{"compound": "rutile WO2", "space_group": "P42/mnm", "method": "PBE", "volume of the conventional unit cell [Å³]": 67.87, "number of atoms in the cell": 6}
{"compound": "SnSi₇C₈", "space_group": "F4̄3m", "method": "LDA", "volume of the conventional unit cell [Å³]": 688.6, "number of atoms in the cell": 64}
{"compound": "half-Heusler ZrNiSn", "method": "BLYP", "volume of the conventional unit cell (Z = 4) [Å³]": 242.4, "volume per atom [Å³]": 20.20}
{"compound": "InSe", "space_group": "C2/m", "method": "rVV10", "remark": "doubtful: it relaxed to a cell whose proportions differ from the given one's by over 8%", "volume of the conventional unit cell (8 atoms) [Å³]": 223.6}
{"compound": "Zn₃V₂O₈", "space_group": "R3̄m", "method": "r2SCAN", "volume of the conventional unit cell (hexagonal axes) [Å³]": 430.2, "number of formula units Z": 3, "volume per atom [Å³]": 11.03}
{"compound": "Pb3SnC2", "space_group": "P-3m1", "method": "r2SCAN", "volume of the conventional unit cell (Z = 2) [Å³]": 302.7, "volume per atom [Å³]": 25.22}
{"compound": "CsCl-type RuSi", "method": "PBE", "volume of the conventional unit cell (2 atoms) [Å³]": 25.41, "volume per atom [Å³]": 12.70}
{"compound": "HgZn₁₇PdTe₁₈", "space_group": "Pmn2₁", "method": "r2SCAN", "volume of the conventional unit cell (Z = 2) [Å³]": 2103}
{"compound": "WMo₃O₁₂", "space_group": "Pm", "method": "LDA", "volume of the conventional unit cell [Å³]": 190.7, "number of formula units Z": 1}
{"compound": "MgZr₂O₅", "space_group": "Cmcm", "method": "rigid-ion Morse (force field)", "volume of the conventional unit cell [Å³]": 442.0, "number of formula units Z": 4}
{"compound": "CuHg₂GaTe₄", "space_group": "I4̄2m", "method": "PBEsol", "volume of the conventional unit cell [Å³]": 487.7, "number of atoms in the cell": 16}
{"compound": "Fr₂Hg₃I₈", "space_group": "Cm", "method": "r²SCAN+rVV10", "volume of the conventional unit cell [Å³]": 1170, "number of atoms in the cell": 26}
{"compound": "La₃ScS₆", "space_group": "P2₁/m", "method": "r²SCAN+rVV10", "volume of the conventional unit cell (Z = 2) [Å³]": 495.0}
{"compound": "K3Al2(PO4)3", "space_group": "Pna21", "method": "r2SCAN", "volume of the conventional unit cell (Z = 4) [Å³]": 1240, "volume per atom [Å³]": 15.50}
{"compound": "RbCr(CO3)2", "space_group": "R-3", "method": "r²SCAN+U", "volume of the conventional unit cell (hexagonal axes, 30 atoms) [Å³]": 384.3, "volume per atom [Å³]": 12.81}
{"compound": "ZrN", "space_group": "P6₃/mmc", "method": "r²SCAN+rVV10", "volume of the conventional unit cell (12 atoms) [Å³]": 144.0}
{"compound": "BeHg6Te7", "space_group": "R3m", "method": "HISS", "volume of the conventional unit cell (hexagonal axes) [Å³]": 1379, "number of formula units Z": 3}
{"compound": "CaAl2Si2O7(OH)2·H2O", "space_group": "Cmcm", "method": "revPBE", "volume of the conventional unit cell [Å³]": 715.2, "number of atoms in the cell": 76}
{"compound": "LiNbO2", "space_group": "R3m", "method": "vdW-DF3-opt2", "volume of the conventional unit cell (hexagonal axes, Z = 3) [Å³]": 115.5}
{"compound": "FeB-type TiSi", "method": "PBE", "volume of the conventional unit cell (8 atoms) [Å³]": 119.8}
{"compound": "Au₂Pb₅", "space_group": "R3̄m", "method": "EAM (force field)", "volume of the conventional unit cell (hexagonal axes, Z = 3) [Å³]": 629.9}
{"compound": "TiAuZnAl", "space_group": "P2/m", "method": "BEEF-vdW", "volume of the conventional unit cell [Å³]": 64.74, "number of atoms in the cell": 4, "volume per atom [Å³]": 16.18}
{"compound": "WGeSi", "space_group": "Fdd2", "method": "PBEsol", "volume of the conventional unit cell (Z = 8) [Å³]": 339.8}
{"compound": "NaNdS₂", "space_group": "R3̄m", "method": "r²SCAN+rVV10", "volume of the conventional unit cell (hexagonal axes, 12 atoms) [Å³]": 288.7}